Calculated properties

[r²SCAN] monoclinic Ca4Cu3AuGa2 (Cm, no. 8), +2% equibiaxial strain in (001), other strain components zero: average nearest-neighbour interatomic distance = 2.762 Å, min. Au–1NN distance = 2.669 Å, maximum distance from Au to its first-shell neighbors = 3.176 Å
[r²SCAN] rhombohedral Ag7Cu (R-3m, no. 166), -3% equibiaxial strain in (0001), other strain components zero: average nearest-neighbour interatomic distance = 2.745 Å, min. Cu–1NN distance = 2.657 Å, maximum distance from Cu to its first-shell neighbors = 2.798 Å
[r²SCAN] rhombohedral Ag3InSnBi (R3, no. 146), +3% shear, axes [0001] and [1-100] (remark: doubtful: the cells may differ in a second way, such as a distortion that only some of them made, so their differences needn't come from the stated change): average nearest-neighbour interatomic distance = 2.927 Å, min. In–1NN distance = 3.039 Å, maximum distance from In to its first-shell neighbors = 3.616 Å
[GGA-PBEsol] tetragonal TbMnSb2 (P4/nmm, no. 129), +2.4% equibiaxial strain in (001), other strain components zero: average nearest-neighbour interatomic distance = 2.920 Å, min. Mn–1NN distance = 2.687 Å, maximum distance from Mn to its first-shell neighbors = 3.361 Å